Calculated properties

Crystal; Space group; Method; Result; experimental value
SrAl; R-3m; r2SCAN+rVV10; "convex hull distance ΔE_hull 32 meV atom⁻¹; cohesive energy 3.07 eV per atom; N(EF) 0.40 per eV per atom; γ_band 1.90 mJ/(mol K²); ρ_calc 2.59 g/cm3"; SrAl (phase not stated): density 2.782 g/cm³ (X-ray density)
CsInGe; P4/nmm; DFT-r2SCAN; "convex hull distance ΔE_hull 37 meV atom⁻¹; cohesive energy 2.56 eV per atom; N(EF) 0.18 per eV per atom; γ_band 1.29 mJ/(mol K²); ρ_calc 5.27 g/cm3"; -
Zr₂GaSb; P2₁/m; DFT-r2SCAN; "convex hull distance ΔE_hull 103 meV atom⁻¹; cohesive energy 4.90 eV per atom; N(EF) 0.34 per eV per atom; γ_band 3.24 mJ/(mol K²); ρ_calc 7.42 g/cm3; energy of formation including the spin-orbit interaction -0.713 eV per atom"; -
Zr6CoAu2; P-62m; DFT-r2SCAN; "convex hull distance ΔE_hull 49 meV atom⁻¹; cohesive energy 5.42 eV per atom; N(EF) 1.29 per eV per atom; γ_band 27.36 mJ/(mol K²); ρ_calc 9.13 g/cm3; energy of formation including the spin-orbit interaction -0.365 eV per atom"; -
AgZn₄Ga₄; I4/mmm; DFT-r2SCAN; "convex hull distance ΔE_hull 117 meV atom⁻¹; cohesive energy 2.14 eV per atom; N(EF) 0.29 per eV per atom; γ_band 6.12 mJ/(mol K²); ρ_calc 7.46 g/cm3"; -
Hf₂Cu₄ZnAl; P-3m1; DFT-r2SCAN; "convex hull distance ΔE_hull 14 meV atom⁻¹; cohesive energy 4.46 eV per atom; N(EF) 0.35 per eV per atom; γ_band 6.56 mJ/(mol K²); ρ_calc 9.82 g/cm3; energy of formation including the spin-orbit interaction -0.286 eV per atom"; -
HfCuSn; P63mc; DFT-r2SCAN; "convex hull distance ΔE_hull 0.0 meV atom⁻¹; cohesive energy 4.80 eV per atom; N(EF) 0.33 per eV per atom; γ_band 2.31 mJ/(mol K²); ρ_calc 10.88 g/cm3; energy of formation including the spin-orbit interaction -0.291 eV per atom"; -
Ti₂Pd₃Au₆; C2/m; DFT-r2SCAN; "convex hull distance ΔE_hull 0.0 meV atom⁻¹; cohesive energy 4.23 eV per atom; N(EF) 0.44 per eV per atom; γ_band 11.3 mJ/(mol K²); ρ_calc 14.85 g/cm3; energy of formation including the spin-orbit interaction -0.415 eV per atom"; -
Ca₄PdGe₃; Pmm2; DFT-r2SCAN; "convex hull distance ΔE_hull 66 meV atom⁻¹; cohesive energy 3.73 eV per atom; N(EF) 0.56 per eV per atom; γ_band 10.64 mJ/(mol K²); ρ_calc 4.05 g/cm3"; -
Ca3Ni7B2; R-3m; DFT-r2SCAN; "convex hull distance ΔE_hull 0.0 meV atom⁻¹; cohesive energy 4.58 eV per atom; N(EF) 0.21 per eV per atom; γ_band 6.0 mJ/(mol K²); ρ_calc 5.79 g/cm3"; -
Cu2SbF8; C2/m; r2SCAN+U; "convex hull distance ΔE_hull 97 meV atom⁻¹; N(EF) 0.16 per eV per atom; γ_band 4.1 mJ/(mol K²); ρ_calc 4.60 g/cm3; energy of formation including the spin-orbit interaction -2.060 eV per atom"; -
Zr₃Ni₂Zn₉; Immm; DFT-r2SCAN; "convex hull distance ΔE_hull 30 meV atom⁻¹; cohesive energy 3.14 eV per atom; N(EF) 0.54 per eV per atom; γ_band 17.9 mJ/(mol K²); ρ_calc 7.66 g/cm3"; -
Mn₃Al; Pmmm; DFT-r2SCAN; "convex hull distance ΔE_hull 43 meV atom⁻¹; cohesive energy 3.46 eV per atom; N(EF) 0.46 per eV per atom; γ_band 4.36 mJ/(mol K²); ρ_calc 5.73 g/cm3"; -
ScRu₅Ga₄; P4/mmm; DFT-r2SCAN; "convex hull distance ΔE_hull 70 meV atom⁻¹; cohesive energy 5.05 eV per atom; N(EF) 0.90 per eV per atom; γ_band 21.2 mJ/(mol K²); ρ_calc 9.79 g/cm3"; -
Hf₂SnSb₃; P-4m2; DFT-r2SCAN; "convex hull distance ΔE_hull 37 meV atom⁻¹; cohesive energy 4.35 eV per atom; N(EF) 0.31 per eV per atom; γ_band 4.44 mJ/(mol K²); ρ_calc 9.77 g/cm3; energy of formation including the spin-orbit interaction -0.410 eV per atom"; -
TlRhUS₃; Cmcm; DFT-r2SCAN; "convex hull distance ΔE_hull 51 meV atom⁻¹; cohesive energy 4.74 eV per atom; N(EF) 0.47 per eV per atom; γ_band 6.66 mJ/(mol K²); ρ_calc 7.67 g/cm3; energy of formation including the spin-orbit interaction -1.085 eV per atom"; -